[CHGNet 0.3.0 (machine-learned potential)] Sr3HfVO7 in I4mm: unit-cell volume = 338.9 Å³, number of atoms in the cell = 24, volume per atom = 14.12 Å³
[r²SCAN] AgN2Ti4 in #63: cell volume = 357.6 Å³, number of formula units Z = 4
[rigid-ion Morse (force field)] BaCaO6TiZr in #216: volume of the conventional unit cell = 528.2 Å³, number of formula units Z = 4, volume per atom = 13.21 Å³
[r²SCAN] Sr2Rh2Cu15 in R-3m: unit cell volume (hexagonal axes) = 809.4 Å³, number of atoms in the cell = 57
[GGA-PBE] B2Co13Sr2Y in #191: conventional cell volume (Z = 1) = 241.7 Å³
[HSEsol] L10 IrV in #123: volume of the conventional unit cell (2 atoms) = 26.34 Å³
[r2SCAN+U] MnO2 in P-3: unit-cell volume (Z = 7) = 205.0 Å³
[r²SCAN] AlInS2Te2Zn in #5: volume of the unit cell (14 atoms) = 388.4 Å³
[PET-MAD-S 1.6 (machine-learned potential)] Ba3NaTa4Ir4 in I4mm: unit cell volume = 652.5 Å³, number of atoms in the cell = 24
[SevenNet-0 (machine-learned potential)] Al2Ga2LuO12Sc3 in #146: conventional cell volume (hexagonal axes) = 640.6 Å³, number of formula units Z = 3, volume per atom = 10.68 Å³
[r²SCAN] Ag4RhSc5 in #123: cell volume V (Z = 1) = 192.0 Å³
[GGA-PBEsol] Hf4N3 in #160: unit cell volume (hexagonal axes) = 272.8 Å³, number of formula units Z = 3
[GGA-PBEsol] zirconium nitride in #189: conventional cell volume = 77.32 Å³, number of atoms in the cell = 6, volume per atom = 12.89 Å³
[GGA-PBEsol] AsNbRu in #216: unit cell volume = 205.4 Å³, number of atoms in the cell = 12
[GGA-PBEsol] Hg3Mg2S4Se in #44: cell volume V = 497.5 Å³, number of formula units Z = 2
[GGA-PBEsol] Ba4Bi4GeSn in #8: unit-cell volume = 737.2 Å³, number of formula units Z = 2, volume per atom = 36.86 Å³